compound  symmetry  system  theory  lowest optical phonon at the zone centre (negative if imaginary) [cm⁻¹]
B2 TiRu  -  +4.5% shear strain between [001] and [110]  DFT (r2SCAN)  216.6
Ga3Al2P2Sb3  R3m  +2.25% shear strain between [11-20] and [1-100]  PET-OMat-S (machine-learned potential)  34.16